First-principles data

1. CuLaSb2 [#129]: r2SCAN meta-GGA energy below which phonons contribute half of the electrical resistivity at 77 K 11 meV
2. Bi2BrO4Yb [#123]: r2SCAN meta-GGA principal component of the electric field gradient at the bismuth site -24.9 ×10²¹ V/m², EFG asymmetry parameter η at the Bi site 0.00, Bi quadrupolar coupling constant C_Q (absolute value) 254 MHz, highest NQR transition frequency for Bi 42.3 MHz, principal component of the electric field gradient at the oxygen site 5.78 ×10²¹ V/m², EFG asymmetry parameter η at the O site 0.88
3. Ca3Cl2O6Se2 [#5]: r2SCAN meta-GGA DOS effective mass m_d* of the conduction band 3.4 m_e, effective density of states in the conduction band at 300 K 1.6e+20 per cm³, energy of the next conduction band above the lowest one 0.72 eV, effective mass of holes 4.2 m_e, m_h* (DOS) 8.8 m_e, effective density of states for holes at T = 300 K 6.6e+20 per cm³
4. ScSn2YZn2 [#194]: r2SCAN meta-GGA incompressibility 71 GPa
5. Fr4PoS [#123]: r2SCAN+rVV10 average Fr Bader charge 0.72 e, average Po Bader charge -1.39 e, average S Bader charge -1.51 e
6. β-BaO14P4V2, neutral Ba vacancy, Ba-rich: r2SCAN+U change in total magnetic moment -2 μ_B
7. Ca2In3Mg6 [#189]: r2SCAN meta-GGA average Bader volume of Ca 17.4 Å³, average Bader volume of Mg 13.7 Å³, average Bader volume of In 58.0 Å³
8. AgSi3Y2 [#44]: r2SCAN meta-GGA 11 component of the elastic stiffness tensor in Voigt notation 126 GPa, 12 component of the elastic stiffness tensor in Voigt notation 71.4 GPa, 13 component of the elastic stiffness tensor in Voigt notation 70.3 GPa, 22 component of the elastic stiffness tensor in Voigt notation 168 GPa, 23 component of the elastic stiffness tensor in Voigt notation 63.5 GPa, 33 component of the elastic stiffness tensor in Voigt notation 212 GPa
9. Ti4Rh3 [R-3]: r2SCAN meta-GGA average Ti Bader charge 1.20 e, average Rh Bader charge -1.61 e
10. Ca2AgFeO3Se [P4/nmm], neutral Se vacancy, Se-rich: r2SCAN meta-GGA (remark: Another defect let the crystal relax to a form that is 8 meV per atom lower, so the crystal is unstable at 0 K, and these numbers are for the undistorted form) formation energy before geometry optimization 2.64 eV, change in total magnetic moment 0.0 μ_B
11. C22H24S2 [#2], pressure: 1 GPa: r2SCAN+D4 (remark: doubtful) electron band mass 3.10 m_e
12. AgFrNpSe3 [#63]: r2SCAN+rVV10 electron effective mass along c 2.6 m_e, effective electron mass in the a direction 4.2 m_e
13. BeZn4STe4 [I-4]: r2SCAN meta-GGA static dielectric constant 9.9
14. AuCoY2 [#123]: r2SCAN meta-GGA ε″ (interband, 0.5 eV) 34, ε″ (interband, 0.75 eV) 24, ε″ (interband, 1 eV) 36, ε″ (interband, 1.25 eV) 18, ε″ (interband, 1.5 eV) 14, ε″ (interband, 2 eV) 13
15. Cd3SnS2Te2 [P3m1], at 6 GPa: GGA-PBEsol lowest zone-center optical phonon frequency (negative if imaginary) -36.15 cm⁻¹
16. ClCuI [#2]: PBEsol+DMFT largest lasting magnetic moment of any d shell in the paramagnetic regime 0.014 μ_B, highest instantaneous on-site magnetic moment of the d electrons 0.301 μ_B, quasi-particle mass in units of the bare band mass 1.002